Calculated properties

ScInN2 in R-3m; DFT-PBE (remark: doubtful: it includes the strain energy of another functional's geometry); E_f -0.75 eV per atom
Cs2RbAlBr6 in I4/m; r2SCAN+rVV10; E_f -1.74 eV per atom